First-principles data

At the vdW-DF-cx level, triclinic H4 In3 O4 Tl1 in P1, #1 (remark: doubtful: it includes the strain energy of another functional's geometry) shows a formation energy of -0.67 eV per atom.

At the r²SCAN level, orthorhombic Al1 Sr2 Zn1 in Amm2, #38 shows a formation energy of -0.20 eV per atom.